Computed values

| formula | symmetry | case | method | remark | result | expt. |
|---|---|---|---|---|---|---|
| C$_8$H$_{20}$N$_{22}$O$_6$ | P-1 | - | r2SCAN+rVV10 | - | E above hull 346 meV per atom; cohesion energy 4.24 eV atom⁻¹; calculated density 1.78 g/cm³ | - |
| Mg$_2$SbSe | R-3m | - | DFT (r2SCAN) | - | ρλ along the worst axis 712 ×10⁻¹⁶ Ω m² | - |
| GaO$_6$Sr$_2$Ta | I4/m | Li replacing Sr, growth conditions giving the lowest defect formation energy | r2SCAN with HSE06 band edges | - | formation energy with the Fermi level at midgap 0.55 eV | - |
| UO2(SeO3) | P21/m | (10-1) surface, ending in 2 O over O2Se, from the bulk band edges | r2SCAN+rVV10 | - | surface EA 5.87 eV | - |
| Au$_2$Sc | I4/mmm | - | DFT (r2SCAN) | - | per-atom electron population of the occupied Sc(3d) states 1.9; occupied Sc 3d band center relative to the Fermi level -2.65 eV; per-atom electron population of the occupied Au(5d) states 9.6; occupied Au 5d band center relative to the Fermi level -4.92 eV | - |
| InO$_4$Ta | Pnc2 | - | DFT (r2SCAN) | - | powder SHG coefficient 2.20 pm/V; largest nonlinear optical coefficient d with fundamental and second harmonic polarised in the same direction 2.80 pm/V; Miller's rule coefficient Δ 0.049 pm/V | - |
| Li2TaNbO4 | P-6m2 | at 600 K | DFT (r2SCAN) | - | Λ$_{median}$ of heat-carrying phonons 9.8 nm; median group velocity v$_g$ of the heat carriers 3.9 km/s; thermal-conductivity-weighted median phonon lifetime 2.4 ps | - |
| Al$_3$Pt$_2$ | P-3m1 | - | HSE06+D3 | - | unit cell dimension a 4.161 Å; length of lattice vector c 5.105 Å | a = 4.208, c = 5.172 Å (Ni2Al3 type) |
| Ba$_5$Se$_4$Te | Immm | - | PET-OMat-S+D3(BJ) (machine-learned potential) | - | ΔH$_f$ -2.00 eV atom⁻¹ | - |
| YZn$_3$Zr$_2$ | P4/mmm | - | DFT (r2SCAN) | - | bare plasma frequency ω$_{pl}$ 2.77 eV; root-mean-square Fermi velocity 3.12 ×10⁵ m/s; ρ$_{0λ}$ product 21.5 ×10⁻¹⁶ Ω m²; minimum plasma energy ħω_p 2.53 eV; Drude plasma energy (maximum over directions) 2.88 eV; ρλ along the most favorable axis 20.5 ×10⁻¹⁶ Ω m² | - |
| SeS2 | C2 | - | r2SCAN and r2SCAN+rVV10 | signs depend on the cell's orientation | electro-optic coefficient r$_{41}$ 0.30 pm/V; electro-optic coefficient r$_{52}$ 0.11 pm/V | - |
| CeS | Fm-3m | - | DFT (r2SCAN) | - | elastic modulus c$_{11}$ 196 GPa; elastic modulus c$_{12}$ 14.6 GPa; elastic modulus c$_{44}$ 26.8 GPa | - |
| Bi on the shared Ge/Si sublattice at the interface of NiSi$_{0.5}$Ge$_{0.5}$(10-1) with Si$_{0.5}$Ge$_{0.5}$(111) | - | 1.88×10¹⁴ cm⁻² | DFT (r2SCAN) | an idealized interface; this method failed its lab check | energy of segregation to the interface from within Si$_{0.5}$Ge$_{0.5}$ -1.03 eV; energy of segregation to the interface from within NiSi$_{0.5}$Ge$_{0.5}$ -1.00 eV; partitioning energy (bulk NiSi$_{0.5}$Ge$_{0.5}$ minus bulk Si$_{0.5}$Ge$_{0.5}$) -0.03 eV; ΔΦ$_{Bn}$ (doped − undoped) -0.05 eV | - |
| Ag$_5$Al$_4$Ba$_2$Ge | Amm2 | - | DFT (r2SCAN) | - | ρλ along the worst axis 41.6 ×10⁻¹⁶ Ω m² | - |
| Nb3TeI7 | P3m1 | Te vacancy | r2SCAN+rVV10 with HSE06 band edges | - | unpaired-electron count n$_{unp}$ at a net charge of +1 1; unpaired-electron count n$_{unp}$ at a net charge of 0 0.00; unpaired-electron count n$_{unp}$ at a net charge of -1 1 | - |
| Au$_4$P$_2$Sr$_3$ | C2/m | - | DFT (r2SCAN) | - | interband imaginary permittivity ε″ at 3 eV 10; interband imaginary permittivity ε″ at 5 eV 7.0 | - |
| Rb$_3$S$_8$TiY$_3$ | R-3m | - | r2SCAN+rVV10 | - | computed smallest direct gap 1.52 eV | - |
| CdSSeZn | R3m | applied [1-100]–[0001] shear of +1.12% | PET-MAD-S 1.6 (machine-learned potential) | - | strain-induced change in total energy 0.168 meV per atom; stress in shear 0.199 GPa | - |
| CPRu$_2$Y | Cmcm | (100)-oriented surface, 7.5 Å slab | r2SCAN+SOC | - | electron work function 4.02 eV | - |
| L12 Ni$_3$Sn | - | - | DFT (r2SCAN) | - | T$_c$ (μ* = 0.10) 0.00 K; T$_c$ (μ* = 0.16) 0.00 K | - |
| Ag$_3$Bi$_3$NpS$_8$ | R-3m | Np-237 Moessbauer spectrometry | DFT (r2SCAN) | - | Np isomer shift relative to NpAl$_2$ -4 mm/s | - |
| As$_3$EuNi$_5$ | Cmcm | (010)-oriented surface, outermost layer 2 Ni, subsurface Eu | DFT (r2SCAN) | - | electron work function 3.94 eV | - |
| I$_6$MgZr | P-31c | - | hybrid DFT (HSE06) | - | computed smallest direct gap 2.52 eV | - |
| Y4As3Te | P63/mmc | - | r2SCAN+rVV10 | - | energy width ΔE of the hyperbolic window 0.25 eV; mean imaginary part of the interband dielectric function from 800 to 2500 nm 12 | - |